Crystal  Symmetry  Case  Method  Formation energy [eV/atom]  experimental value
CsNi₂In₉  P6/mmm  -  r2SCAN  -0.20  -
Nb₂ZrCN₂  P3m1  -  PET-OMat-S (machine-learned potential)  -1.03  -
CaAgCu₄O₈  I4̄  -  r2SCAN  -0.97  -
TlF  P2₁3  -  optB86b-vdW  -1.77  TlF (Pbcm): formation enthalpy = -325 kJ/mol (298 K)
inverse perovskite Ti₃InC  -  -  r2SCAN  -0.65  -
LiAsO₃  C2/c  -  HSE06  -1.61  -
Bi2ZnTiO6  Pmm2  -  HSE06+D3  -1.85  -
Ba₄Ni₃O₉  C2  -  r2SCAN+U  -2.02  -
In6Ga2BAl3Sb12  P1  -  MACE-MPA-0 (machine-learned potential)  -0.04  -
ScAl₃C₂O₂  P3m1  -  r2SCAN+rVV10  -1.65  -
Hf₂AuBe₂  P4/mbm  -  r2SCAN  -0.45  -
Ru2P  Pnma  -  r2SCAN  -0.44  -
Mn₂RhSb₃  P6₃22  -  r2SCAN  -0.29  -
RbB₂F₇  C2  -  r2SCAN  -3.14  -
LiMgAuSn  F-43m  -  PBE  -0.41  -
rhombohedral BiFeO₃  R3c  -  r2SCAN+rVV10  -1.54  -
orthorhombic LaTiO₃  -  treated as non-magnetic  PBE  -3.20  -
coesite (SiO₂)  C2/c  -  r2SCAN  -3.01  formation enthalpy = -905.47 kJ/mol (coesite, 298 K)
LiFeAs  I4̄m2  -  r2SCAN  -0.29  -
GeS  R3m  -  PBEsol  -0.28  GeS (Pnma): formation enthalpy = -69 kJ/mol, or -0.358 eV/atom (298 K)
YS₂F  Cmmm  -  r2SCAN+rVV10  -2.13  -
InSnCl₃  R3c  -  r2SCAN+rVV10  -1.11  -
Cu2BeZn  Fm-3m  -  r2SCAN  -0.05  -
Au₂CuAl  I4̄m2  -  r2SCAN  -0.25  -
Fe₃Sb  Pm3̄m  -  r2SCAN  0.10  -
AuPTe  P2₁2₁2₁  -  r2SCAN+D4  0.02  -
YCoSn  Pnma  -  r2SCAN  -0.50  -
ArCl₂  Ibam  -  r2SCAN+D3  -0.12  -
NbVB  P3m1  -  PBE  -0.20  -
Ca3In2N4  Pnnm  -  r2SCAN  -0.65  -
SrNi₃B₂  P6/mmm  -  r2SCAN  -0.19  -
HfTa₄Ge₃B  P3̄1m  treated as non-magnetic  PBE  -0.51  -